Compound & Space group & Functional & Result \\
\hline
MgPd9Cu2 & P4/mmm & DFT (r2SCAN) & Pd 4d PDOS at EF (states/eV/Pd atom) 1.14; Cu 3d PDOS at EF (states/eV/Cu atom) 0.16 \\
CaLa₂PdIn₃Ge₂ & Amm2 & DFT (r2SCAN) & Ge 4s PDOS at EF (states/eV/Ge atom) 0.052; Ge 4p PDOS at EF (states/eV/Ge atom) 0.13 \\
LaRhAs & P6̄m2 & DFT (r2SCAN) & La 5d PDOS at EF (states/eV/La atom) 0.42; La 4f PDOS at EF (states/eV/La atom) 0.085; Rh 4d PDOS at EF (states/eV/Rh atom) 0.82; As 4s PDOS at EF (states/eV/As atom) 0.023; As 4p PDOS at EF (states/eV/As atom) 0.52 \\
Sr₂N₂F & C2/c & DFT (r2SCAN) & Sr 4d PDOS at EF (states/eV/Sr atom) 0.066; N 2p PDOS at EF (states/eV/N atom) 0.19; F 2p PDOS at EF (states/eV/F atom) 0.003 \\
CaTa₂Al₄ & I4/mmm & DFT (r2SCAN) & Ca 3d PDOS at EF (states/eV/Ca atom) 0.41; Ta 5d PDOS at EF (states/eV/Ta atom) 1.08; Al 3p PDOS at EF (states/eV/Al atom) 0.23 \\
Ag5Au2Te4 & C2/m & r2SCAN+rVV10 & Ag 4d PDOS at EF (states/eV/Ag atom) 0.065; Au 5d PDOS at EF (states/eV/Au atom) 0.13; Te 5s PDOS at EF (states/eV/Te atom) 0.005; Te 5p PDOS at EF (states/eV/Te atom) 0.54 \\
Sc4Pd3Sn & R-3m & DFT (r2SCAN) & Sc 3d PDOS at EF (states/eV/Sc atom) 0.83; Pd 4d PDOS at EF (states/eV/Pd atom) 0.18; Sn 5s PDOS at EF (states/eV/Sn atom) 0.027; Sn 5p PDOS at EF (states/eV/Sn atom) 0.21 \\
Sr₂Ni₃AuSb₄ & P4̄m2 & DFT (r2SCAN) & Sr 4d PDOS at EF (states/eV/Sr atom) 0.25; Ni 3d PDOS at EF (states/eV/Ni atom) 0.60; Au 5d PDOS at EF (states/eV/Au atom) 0.11; Sb 5s PDOS at EF (states/eV/Sb atom) 0.041; Sb 5p PDOS at EF (states/eV/Sb atom) 0.37 \\
CaRh₄B₄ & P4₂/n & DFT (r2SCAN) & Ca 3d PDOS at EF (states/eV/Ca atom) 0.19; Rh 4d PDOS at EF (states/eV/Rh atom) 0.54; B 2p PDOS at EF (states/eV/B atom) 0.18 \\
IrOCl₃ & P4₂/mnm & r2SCAN+rVV10 & Ir 5d PDOS at EF (states/eV/Ir atom) 0.84; O 2p PDOS at EF (states/eV/O atom) 0.38; Cl 3p PDOS at EF (states/eV/Cl atom) 0.41 \\
Ta₃Au₂ & I4/mmm & DFT (r2SCAN) & Ta 5d PDOS at EF (states/eV/Ta atom) 0.75; Au 5d PDOS at EF (states/eV/Au atom) 0.093 \\
Co₃Ni & Cmmm & DFT (r2SCAN) & Co 3d PDOS at EF (states/eV/Co atom) 0.78; Ni 3d PDOS at EF (states/eV/Ni atom) 0.63 \\
Hf₂Pd₅Pt & Pbam & DFT (r2SCAN) & Hf 5d PDOS at EF (states/eV/Hf atom) 0.099; Pd 4d PDOS at EF (states/eV/Pd atom) 0.028; Pt 5d PDOS at EF (states/eV/Pt atom) 0.026 \\
HfNiCuAl & F4̄3m & DFT (r2SCAN) & Hf 5d PDOS at EF (states/eV/Hf atom) 0.60; Ni 3d PDOS at EF (states/eV/Ni atom) 0.42; Cu 3d PDOS at EF (states/eV/Cu atom) 0.14; Al 3p PDOS at EF (states/eV/Al atom) 0.25 \\
FeCo₂Pt₆ & Fmmm & DFT (r2SCAN) & Fe 3d PDOS at EF (states/eV/Fe atom) 0.32; Co 3d PDOS at EF (states/eV/Co atom) 0.56; Pt 5d PDOS at EF (states/eV/Pt atom) 0.31 \\
La₂HfZrPt₂ & Ibam & DFT (r2SCAN) & La 5d PDOS at EF (states/eV/La atom) 0.82; La 4f PDOS at EF (states/eV/La atom) 0.093; Hf 5d PDOS at EF (states/eV/Hf atom) 0.75; Zr 4d PDOS at EF (states/eV/Zr atom) 0.74; Pt 5d PDOS at EF (states/eV/Pt atom) 0.13 \\
La₂CoAu & R3̄m & DFT (r2SCAN) & La 5d PDOS at EF (states/eV/La atom) 0.44; La 4f PDOS at EF (states/eV/La atom) 0.051; Co 3d PDOS at EF (states/eV/Co atom) 0.19; Au 5d PDOS at EF (states/eV/Au atom) 0.025 \\
La₃Al₃Si₂ & Cmcm & DFT (r2SCAN) & La 5d PDOS at EF (states/eV/La atom) 0.96; La 4f PDOS at EF (states/eV/La atom) 0.091; Al 3p PDOS at EF (states/eV/Al atom) 0.30; Si 3p PDOS at EF (states/eV/Si atom) 0.18 \\
NbRh₅Si & P4/mmm & DFT (r2SCAN) & Nb 4d PDOS at EF (states/eV/Nb atom) 0.30; Rh 4d PDOS at EF (states/eV/Rh atom) 0.62; Si 3p PDOS at EF (states/eV/Si atom) 0.14 \\
Pd₆AgSb & P4/mmm & DFT (r2SCAN) & Pd 4d PDOS at EF (states/eV/Pd atom) 0.72; Ag 4d PDOS at EF (states/eV/Ag atom) 0.13; Sb 5s PDOS at EF (states/eV/Sb atom) 0.15; Sb 5p PDOS at EF (states/eV/Sb atom) 0.24 \\
Cs₃Tl₂I₂Br₅ & I4/mmm & r2SCAN+rVV10 & Tl 6s PDOS at EF (states/eV/Tl atom) 0.46; Tl 6p PDOS at EF (states/eV/Tl atom) 0.059; I 5p PDOS at EF (states/eV/I atom) 0.23; Br 4p PDOS at EF (states/eV/Br atom) 0.20 \\
RhPdZnSn & I4̄m2 & DFT (r2SCAN) & Rh 4d PDOS at EF (states/eV/Rh atom) 0.55; Pd 4d PDOS at EF (states/eV/Pd atom) 0.25; Zn 3d PDOS at EF (states/eV/Zn atom) 0.007; Sn 5s PDOS at EF (states/eV/Sn atom) 0.049; Sn 5p PDOS at EF (states/eV/Sn atom) 0.42 \\
LaPdPt2Ga2 & Cmmm & DFT (r2SCAN) & La 5d PDOS at EF (states/eV/La atom) 0.62; La 4f PDOS at EF (states/eV/La atom) 0.074; Pd 4d PDOS at EF (states/eV/Pd atom) 0.21; Pt 5d PDOS at EF (states/eV/Pt atom) 0.19; Ga 4s PDOS at EF (states/eV/Ga atom) 0.039; Ga 4p PDOS at EF (states/eV/Ga atom) 0.25 \\
Zr₂Ta₄In₃C₃ & C2/c & DFT (r2SCAN) & Zr 4d PDOS at EF (states/eV/Zr atom) 0.40; Ta 5d PDOS at EF (states/eV/Ta atom) 0.49; In 5s PDOS at EF (states/eV/In atom) 0.010; In 5p PDOS at EF (states/eV/In atom) 0.14; C 2p PDOS at EF (states/eV/C atom) 0.057 \\